Formula, Symmetry, System, Theory, Remark, Result
cubic perovskite KMgCl3, -, -, r2SCAN, -, average electron effective mass 0.39 m0
Rb2MgH4, Pnma, -, r2SCAN, -, cell volume per atom 20.4 Å^3/atom
BaPd2Au, R-3m, -, r2SCAN, -, L* (CIELAB colour) 74; color coordinate a* 0.00; b* (CIELAB color) 4; C* 4
CoVAsO6, P-31c, -, HSE06, -, ε_inf 5.69; optical refractive index 2.39; birefringence 0.390; normal-incidence reflectance below the band gap 0.168; electronic dipole polarizability 13.1 Å³ per formula unit
FrIrCl6, R-3m, -, r2SCAN+rVV10, -, unscreened intraband plasma energy 1.16 eV; lowest bare plasma energy over all polarisations 0.67 eV; lowest plasmon excitation energy 0.77 eV; energy width of the transparent range above the plasmon 0.05 eV; fraction of incident sunlight absorbed by an opaque specimen 86 %; visible light transmission (VLT) through a 10 nm film 96 %
Sn2PbSi5, P-42m, -2.25% uniaxial strain along [001], PBEsol, -, cell volume per atom 25.3 Å^3/atom
Ba4PdP2, I-42d, for T = 600 K, r2SCAN+rVV10, -, frequency at 50% cumulative lattice thermal conductivity for 100 nm grains 33 cm⁻¹; frequency at 90% cumulative lattice thermal conductivity for 100 nm grains 89 cm⁻¹
ordered Cd0.25Zn0.75Se0.5Te0.5 (11-20) surface, R3m, film thickness 4.2 Å, HISS, -, surface ionisation energy 6.42 eV
LiGd2FeO6, R-3, -, r2SCAN+U, -, energy separation to the next valence band of the same spin 0.31 eV
Mg5Pd, P4/mmm, -, r2SCAN, -, L* (CIELAB colour) 94; color coordinate a* 0.00; b* (CIELAB color) 1; C* 1
AgCuHgSiS4, I-4, "La incorporated on the Hg sublattice (La_Hg), at the chemical potential limit most favorable to the defect", r2SCAN with HSE06 band edges, -, energy of formation for net charge +1 with the electron chemical potential at the VBM 0.34 eV; energy of formation for net charge 0 with the electron chemical potential at the VBM 1.78 eV; energy of formation for net charge -1 with the electron chemical potential at the VBM 3.79 eV
ordered TiFeRhIn0.5Al0.5, P-4m2, -, HSE06, -, lowest zone-center optical phonon frequency (negative if imaginary) 150.6 cm⁻¹
Ti2Ru3As2 (01-12) surface, R3m, "top layer Ru, then 2 Ti, from the bulk band edges", r2SCAN, -, surface ionisation energy 3.94 eV
Mg63Zn8SnN48, P1, -, r2SCAN, -, cell volume per atom 12.5 Å^3/atom
TiPt7, I4/mmm, -, MEAM (force field), -, cell volume per atom 15.2 Å^3/atom
Pmmn Ag3Sn(100) on Pnma YCuS2(100), -, -, r2SCAN+rVV10, -, minimum interfacial distance 2.49 Å; interfacial dipole 0.07 eV
ordered In0.75Ga0.25P0.75As0.25, Pm, "-2.25% biaxial strain in (001), no Poisson relaxation", r2SCAN50, -, computed min. direct gap 3.725 eV
NiRuF6, R-3, -, HSE06, -, magnitude of the largest Ni magnetic moment within atomic spheres 1.75 μ_B; magnitude of the largest Ru magnetic moment within atomic spheres 1.22 μ_B
ZnAl2Te2Se2, C2, for T = 300 K, r2SCAN+rVV10, -, a-axis lattice thermal conductivity 7.5 W/mK; lattice contribution to the b-axis thermal conductivity 7.1 W/mK; lattice thermal conductivity along the c axis 6.9 W/mK
VP, Pnma, -, HSE06, -, density of states within about 0.2 eV of the Fermi energy 0.283 states/eV per atom
LaCu2GeP, P4/nmm, -, r2SCAN, -, spectral position of the reflectivity minimum 660 nm; reflectivity at the dip wavelength 46 %
C8H9CuF8N4Sb, P4/nmm, -, r2SCAN+rVV10, -, elastic shear modulus 9.7 GPa; tensile modulus 26.9 GPa; Poisson coefficient 0.38; mass density 2.64 g/cc; bulk modulus of elasticity 34.7 GPa; universal anisotropy 6.9
NaSbN2, Pna21, -, r2SCAN+rVV10, -, elastic shear modulus 35 GPa; tensile modulus 91 GPa
FrHo5S8, C2/m, -, HSE06, 4f levels left out, computed Eg^dir 3.16 eV; computed Eg^SOC 2.95 eV; computed min. direct gap (incl. SOC) 3.12 eV
Rb2LaCeS4, P2/m, -, HSE06, -, computed band gap Eg 3.02 eV
Ag2BeSiSe4, I-4, -, r2SCAN, -, cell volume per atom 22.3 Å^3/atom
MnPd4Ag, P-1, -, HSE12s, -, computed band gap Eg 0.00 eV
Tl3InV2Cl9, C2/m, -, r2SCAN+U+rVV10, -, computed Eg^dir 0.11 eV; computed Eg^SOC 0.08 eV
K2Mg2PoO6, C2/m, -, r2SCAN shifted to the HSE06 gap, -, long-wavelength limit of the optical refractive index n∞ 1.80; ε_inf 3.23; refractive index at a wavelength of 589 nm 1.85; optical birefringence (λ → ∞) 0.088; birefringence at 589 nm 0.102; Abbe value 21
MgFeRu4Ga2, P4/mmm, -, r2SCAN, "metallic, and in good metals electrons carry most of the heat", B/G 1.98; speed of sound (longitudinal) 5.96 km s⁻¹; shear wave velocity 3.27 km s⁻¹; Debye sound velocity vD 3.65 km s⁻¹; Debye temperature 455 K; amorphous limit of the lattice thermal conductivity 1.2 W/mK
Ca3Fe2Cu2As4, P2/c, -, r2SCAN, -, Fermi-level density of states 0.22 per eV per atom
TlPbAsF6, P3, -, r2SCAN+rVV10, -, energy separation between the two highest valence bands 0.24 eV